## Ba4CoNbO8 (Cmmm, No. 65)
r2SCAN meta-GGA results
formation energy from the elements: -2.78 eV/atom

## NaCaBN2 (I4mm, No. 107)
r2SCAN meta-GGA results
formation energy from the elements: -1.07 eV/atom

## lead chromate (PbCrO4) (I41/amd, No. 141)
r2SCAN+rVV10 results
formation energy from the elements: -1.78 eV/atom
experiment: PbCrO4 (P21/c): formation enthalpy -930.9 kJ/mol (298.15 K)

## Bi5Br9F6 (P31m)
GGA-PBE results
formation energy from the elements: -1.39 eV/atom